Computed values

We ran DFT-PBEsol on intermetallic LiMg3 in Fm-3m, cubic and found that its unit cell volume (16 atoms) is 340.8 Å³.

We ran DFT-r2SCAN on the titanium tin arsenide Ti5Sn2As2 in Cmce, orthorhombic and found that its unit cell volume is 653.8 Å³ and its number of formula units Z is 4.

We ran DFT-r2SCAN on the cesium magnesium thallium fluoride CsMgTlF4 in I4mm, tetragonal and found that its unit cell volume (Z = 2) is 248.3 Å³.

We ran DFT (LDA) on K2Pb2S3 in C2/m and found that its unit cell volume is 431.6 Å³, its number of formula units Z is 2 and its volume per atom is 30.83 Å³.